First-principles data

We ran DFT (PBEsol) on Ag₂AlGaSTe₃ (P1, No. 1) and found that its unit cell volume is 218.5 Å³ and its number of atoms in the cell is 8.
When BaMgAsF (P4/nmm, No. 129) is calculated with DFT (PBEsol), the unit cell volume (Z = 2) is 181.8 Å³.